Calculated properties

When Ga4SeS3 [P3m1] is calculated with PBE+D3(BJ), the unit cell volume is 177.6 Å³ and the number of atoms in the cell is 8. We ran vdW-DF3-opt2 on Ga4SnS7 [Pc] and found that its unit cell volume (24 atoms) is 553.0 Å³. We ran MACE-MPA-0 (machine-learned potential) on CsMnBiCl6 [No. 149] and found that its unit cell volume is 333.3 Å³ and its number of atoms in the cell is 9. When CsSrP [P4/nmm] is calculated with LDA, the unit cell volume (6 atoms) is 215.3 Å³. When LuSeF [P4/nmm] is calculated with r²SCAN, the unit cell volume (Z = 2) is 101.3 Å³. When Ni4SiGe3 [No. 6] is calculated with GGA-PBEsol, the unit cell volume is 102.3 Å³, the number of atoms in the cell is 8 and the volume per atom is 12.79 Å³. We ran GGA-PBE on AlBN2 [P3m1] and found that its unit cell volume is 33.53 Å³ and its number of formula units Z is 1. When IrN3F2 [No. 43] is calculated with r2SCAN+rVV10, the unit cell volume (192 atoms) is 3130 Å³. When Cr5Fe [No. 65] is calculated with r²SCAN, the unit cell volume (Z = 2) is 150.1 Å³. We ran GGA-PBEsol on Mg4Sc5Ni [No. 123] and found that its unit cell volume (10 atoms) is 213.0 Å³. We ran r²SCAN on Ca3Co2Ga3 [No. 12] and found that its unit cell volume is 340.2 Å³ and its number of formula units Z is 2. We ran r2SCAN+SOC on Hf2RuZn [P4/mmm] and found that its unit cell volume is 69.12 Å³ and its number of atoms in the cell is 4. We ran GGA-PBEsol on Sr4PBiO [I4mm] and found that its unit cell volume is 399.6 Å³ and its number of formula units Z is 2. When BaPdBiO6 [P312] is calculated with HSE06, the unit cell volume (9 atoms) is 145.1 Å³. We ran GGA-PBE on InGa2P3 [No. 146] and found that its unit cell volume (hexagonal axes, 36 atoms) is 814.8 Å³. When C11H14N4O5 [No. 2] is calculated with r2SCAN+rVV10, the unit cell volume (Z = 2) is 573.9 Å³.